Calculated properties

Ti3Ni4Sb4 (I-42m), (101) surface, ending in Sb over Ni, from the bulk band edges by HSE06 -> surface ionization potential (IP) 4.91 eV
La$_4$Ag$_3$Au (Pmm2, orthorhombic) by r²SCAN -> mean net atomic charge of La from Bader analysis 1.35 e, mean net atomic charge of Ag from Bader analysis -1.26 e, mean net atomic charge of Au from Bader analysis -1.61 e
ZnPtSn (F$\bar{4}$3m, cubic) by SCAN+rVV10 -> near-Fermi-level density of states (DOS, window half-width ≈ 0.2 eV) 0.356 states/eV per atom, average v$_F$ 11.45 10⁵ m/s
Zr$_6$RuSn$_2$ (P$\bar{6}$2m, hexagonal) by r²SCAN -> Fermi-level DOS including spin-orbit effects 1.13 per eV per atom
KBa2CoO4 (I4/mmm) by HSE06 -> maximum absolute site-projected moment within Co spheres 1.72 Bohr magnetons
Ac$_2$IrHg (R$\bar{3}$m, rhombohedral) by r²SCAN -> electric field gradient asymmetry η at the actinium nucleus 0.00
MnFeSi (P-62m) by r²SCAN (remark: metallic, and in good metals electrons carry most of the heat) -> B/G 1.94, longitudinal sound velocity 6.70 km/s, transverse sound velocity 3.70 km/s, mean sound speed 4.12 km/s, T$_D$ 535 K, κ$_L$,min 1.5 W m⁻¹ K⁻¹
V$_4$ReRu (P4/mmm, tetragonal) by r²SCAN -> spectral reflectance R(λ) at 450 nm 60 %, spectral reflectance R(λ) at 550 nm 60 %, spectral reflectance R(λ) at 633 nm 57 %, spectral reflectance R(λ) at 650 nm 57 %
C6H8MnO4 (C2/c), (010) surface, ending in MnH2O2 over 2 H by r²SCAN+rVV10 -> energy of filled surface states above the top of the valence band 0.25 eV, offset of the empty surface band minimum below the bulk CBM 0.37 eV, tensile surface stress τ averaged over in-plane directions 0.0 N/m
BaZr$_{0.5}$Mo$_{0.5}$O$_3$ (P4/mmm, tetragonal), randomly substituted solid solution by r²SCAN+U -> average first-neighbour Mo–O interatomic distance 2.05 Å, average first-neighbour Zr–O interatomic distance 2.09 Å
HfSi$_2$/Ga$_2$AsP (001) by r²SCAN -> specific interface energy γ$_i$ -0.25 J/m^2
InAl$_2$As$_3$ (Cc, monoclinic), Mn-on-In substitution ($\mathrm{Mn_{In}}$) by r²SCAN+rVV10 with HSE06 band edges -> trap level E$_t$ − E$_v$ (0/−) 0.38 eV, trap depth E$_c$ − E$_t$ (0/−) 1.66 eV
Ga$_6$AlAs$_6$Sb (R3m, rhombohedral), neutral Ga-on-As antisite ($\mathrm{Ga_{As}}$) (site 1 of 6), 42-atom supercell, elemental reference states by r²SCAN+D3(BJ) (remark: doubtful) -> ΔE$_f$ 1.99 eV
V$_3$O$_7$ (C2/c, monoclinic) by r²SCAN+U -> m$_h$* (8° from c*) 10 m_e, hole band mass in a direction inclined at 8° to [100] 40 m_e
MnRh$_2$Te$_2$Se$_2$ (C2/m, monoclinic), 300 K by r²SCAN (remark: metallic, and in good metals electrons carry most of the heat; the lattice part leaves out scattering by electrons, so may be too high) -> κ$_{lat}$ 3.2 W m⁻¹ K⁻¹, isotopically pure κ$_{ph}$ 3.2 W m⁻¹ K⁻¹, lattice thermal conductivity including grain-boundary scattering (100 nm grains) 2.5 W m⁻¹ K⁻¹, lattice thermal diffusivity 1.8 mm²/s, ρc_v 1.83 MJ/(m³ K), anharmonic phonon linewidth as a percentage of phonon frequency (weighted by heat capacity) 1.8
ε-Ti$_2$N (P4$_2$/mnm, tetragonal) by LDA -> near-Fermi-level density of states (DOS, window half-width ≈ 0.2 eV) 0.475 states/eV per atom